Computed values

SnTe0.75Se0.25 (space group Pnma), random solid solution / HSE06 / gaps to the conduction edge at other points (near k = (0, 0.3, 0.24)) 0.98 eV / gaps to the conduction edge at other points (near k = (0, 0.32, 0)) 0.99 eV / gaps to the conduction edge at other points (near k = (0, 0.22, 0)) 1.06 eV